crystal  symmetry  method  remark  result
tetragonal ordered BeS0.5Se0.5  I-42d  PBEsol  -  volume of the unit cell 247.2 Å³; number of atoms in the cell 16; volume per atom 15.45 Å³
hexagonal Fe3LaSi2  P6/mmm  PBE  not the ground state  unit cell volume 89.65 Å³; number of atoms in the cell 6
trigonal BeCd5S5Te  P3m1  HSE06  -  unit-cell volume (Z = 1) 301.9 Å³
hexagonal BaSi2  P6/mmm  HSE06  -  cell volume V (Z = 1) 74.45 Å³; volume per atom 24.82 Å³
orthorhombic Cu3FeO3  Amm2  r2SCAN+U  -  volume of the conventional unit cell 151.1 Å³; number of formula units Z 2
Y11Al20MoO48  F222  r2SCAN  -  unit cell volume (320 atoms) 3434 Å³
cubic CdPb3S4  Pm-3m  r2SCAN  -  cell volume 201.3 Å³; number of atoms in the cell 8
triclinic FeP5Si3  P1  r2SCAN+rVV10  -  conventional cell volume (Z = 8) 1130 Å³
rhombohedral AgZn  R-3m  LDA  -  volume of the conventional unit cell (hexagonal axes) 88.98 Å³; number of atoms in the cell 6; volume per atom 14.83 Å³
tetragonal Ga2Se4Zn  P-42m  PBEsol  -  cell volume V (Z = 1) 163.7 Å³
rhombohedral Li4P2Zn  R3m  r2SCAN+rVV10  -  conventional cell volume (hexagonal axes) 293.8 Å³; number of formula units Z 3
rhombohedral FeO3Ru  R3c  PBEsol  -  unit cell volume (hexagonal axes) 292.5 Å³; number of atoms in the cell 30
rhombohedral Ca2O9Sc4Sr  R32  PBEsol  -  unit cell volume (hexagonal axes, 48 atoms) 624.7 Å³
monoclinic AgGaSeTe  Cc  r2SCAN+rVV10  -  unit-cell volume 436.6 Å³; number of atoms in the cell 16
delta′-NNb  P6_3/mmc  PET-MAD-S 1.6 (machine-learned potential)  -  volume of the conventional unit cell (Z = 2) 42.87 Å³
calcite-type BO3Sc  R-3c  PBE  -  volume of the conventional unit cell (hexagonal axes, 30 atoms) 307.6 Å³; volume per atom 10.25 Å³